Computed values

r2SCAN run on MoSiC₂ in P-4m2, tetragonal finished: unit cell volume (Z = 1) = 46.99 Å³
PBEsol run on Co₄Pd₅PtNi₂ in P1, triclinic finished: volume of the conventional unit cell = 153.6 Å³, number of formula units Z = 1, volume per atom = 12.80 Å³
SevenNet-0 (machine-learned potential) run on Na3H2F in P-3m1 finished: conventional cell volume = 78.88 Å³, number of atoms in the cell = 6
r2SCAN run on AcSCl in Pnma, orthorhombic finished: unit-cell volume (Z = 4) = 329.3 Å³
r2SCAN run on Pd₁₄ZnBi in P4/mmm, tetragonal finished: unit cell volume (16 atoms) = 245.8 Å³
r2SCAN run on Li3Zn2Ga9 in Immm finished: volume of the conventional unit cell (28 atoms) = 476.6 Å³, volume per atom = 17.02 Å³
PBE+U run on NiHfF6 in Fm-3m finished: conventional cell volume (32 atoms) = 528.6 Å³, volume per atom = 16.52 Å³
r2SCAN run on Na₂Li₂MgZnTe₄ in Cm, monoclinic finished: conventional cell volume = 544.6 Å³, number of atoms in the cell = 20
r2SCAN+rVV10 run on Cs₂Ni₃Se₄ in Fmmm, orthorhombic finished: volume of the conventional unit cell (36 atoms) = 936.4 Å³
MACE-MPA-0 (machine-learned potential) run on MgPb₅Se₆ in R32, rhombohedral finished: unit-cell volume (hexagonal axes) = 1259 Å³, number of atoms in the cell = 36, volume per atom = 34.96 Å³
r2SCAN+D4 run on ScGaCl₄ in P2/c, monoclinic finished: unit cell volume = 322.6 Å³, number of atoms in the cell = 12, volume per atom = 26.88 Å³
r2SCAN run on In2Ga3P4Sb in Cm finished: unit-cell volume = 477.2 Å³, number of atoms in the cell = 20, volume per atom = 23.86 Å³
r2SCAN+U run on CsNaWF₆ in P-31c, trigonal finished: unit cell volume = 368.8 Å³, number of atoms in the cell = 18, volume per atom = 20.49 Å³
MACE-MPA-0 (machine-learned potential) run on LaYAl₂O₆ in P4/mmm, tetragonal finished: unit-cell volume (Z = 1) = 106.9 Å³
HSE06 run on Pt2CdGa2 in P-3m1 finished: unit-cell volume (5 atoms) = 88.54 Å³, volume per atom = 17.71 Å³
MACE-MPA-0 (machine-learned potential) run on AuIn₃ in P4/mmm, tetragonal (remark: doubtful: it relaxed to a cell whose proportions differ from the given one's by over 8%) finished: cell volume (4 atoms) = 98.24 Å³, volume per atom = 24.56 Å³
TPSS run on PtRh3 in P4/mmm finished: volume of the unit cell (4 atoms) = 56.77 Å³
PBEsol run on Ba₃ScBi₂O₉ in P-3m1, trigonal finished: cell volume (Z = 1) = 228.5 Å³
r2SCAN+rVV10 run on CsCu₃S₂ in P-3m1, trigonal finished: unit-cell volume = 157.3 Å³, number of formula units Z = 1
PBE run on PtNiSi₂ in Pmn2₁, orthorhombic finished: unit cell volume = 111.1 Å³, number of formula units Z = 2
r2SCAN run on K2WBrCl5 in I4mm finished: cell volume (18 atoms) = 484.2 Å³, volume per atom = 26.90 Å³
PBEsol run on BaAg₂SiSe₂Te₂ in Fmm2, orthorhombic finished: volume of the unit cell (32 atoms) = 893.2 Å³
MACE-MPA-0 (machine-learned potential) run on AgGaTe₂O₈ in C2/m, monoclinic finished: unit cell volume (Z = 2) = 385.8 Å³
r2SCAN run on YMg₉Pd₃ in C2/m, monoclinic finished: cell volume (26 atoms) = 517.4 Å³, volume per atom = 19.90 Å³